First-principles data

When HgZn3S4 [I-42m] is calculated with r2SCAN+rVV10, the magnetic moment is 0.00 μB per formula unit. We ran r2SCAN+rVV10 on CsLiSn2 [P-1] and found that its net magnetic moment is 0.00 μB per formula unit. When Ni2PdSi4 [R-3m] is calculated with DFT (r2SCAN), the total spin moment is 0.00 μB/formula unit. When SrCo7F16 [Fm-3m] is calculated with r2SCAN+U (remark: the magnetic order is undecided), the net moment is 3.00 μB per formula unit.